Formula; Symmetry; Case; Method; Remark; Result
Ba2Ge; Pnma; Co-on-Ba substitution, 4c site at fractional coordinates (0.02, 0.25, 0.17), growth optimized for forming this defect; r²SCAN with HSE06 band edges; further charges may be stable; formation energy with the Fermi level at midgap 2.12 eV
Fr2PdBr6; Fm-3m; -; r²SCAN + SOC; -; "spin splitting ΔEVB 0.00 meV; k-linear spin-splitting coefficient of the valence band 0.00 eV Å; CB spin splitting 0.00 meV; CB spin-splitting coefficient α 0.00 eV Å"
BaCa2Ga2Al3; P63/mmc; -; DFT (r2SCAN); -; "λ at the reflectance dip 690 nm; reflectance R(λ_dip) 51 %"
Cs2CaZn2O4; C2/m; -; hybrid DFT (HSE06); -; "calculated direct band gap 3.79 eV; calculated energy gap including spin-orbit interaction 3.78 eV"
MgTi2Mo; P4/mmm; -; WC; -; "mean density of states in a window of roughly ±0.2 eV centred on EF 1.056 states/eV per atom; Fermi velocity averaged over the Fermi surface 2.587 10⁵ m/s"
Ba2Pb; Fm-3m; (331) slab; DFT (r2SCAN); -; surface formation energy 0.4 J/m²
Bi2InO4F; C2/m; -; a calculation of effective masses (r²SCAN on HSE06's structure, without spin-orbit coupling); -; energy separation to the next band at the valence band maximum 0.63 eV
TaRh3; P63/mmc; -; M11-L; -; mean density of states in a window of roughly ±0.2 eV centred on EF 0.649 states/eV per atom
C18H16ClNO; P21; -; r²SCAN+rVV10; -; "electric field gradient (EFG) Vzz at oxygen nuclei -23.3 ×10²¹ V/m²; (Vxx − Vyy)/Vzz at the O site 0.86; magnitude of the O quadrupole coupling constant 14.4 MHz; highest pure quadrupole resonance frequency of oxygen 3.89 MHz; electric field gradient (EFG) Vzz at nitrogen nuclei -13.6 ×10²¹ V/m²; (Vxx − Vyy)/Vzz at the N site 0.67"
Sr3NiO4; C2/m; -; r²SCAN+U; -; "density 5.38 g/cm³; formation energy with respect to competing phases 52 meV atom⁻¹"
LaPdSi; P-6m2; -; HISS+SOC; -; lowest zone-center optical phonon frequency (negative if imaginary) 105.3 cm^-1
Cu16In7VO32; C2; -; DFT (r2SCAN); -; "density 6.94 g/cm³; formation energy with respect to competing phases 48 meV atom⁻¹; E_coh 4.25 eV atom⁻¹"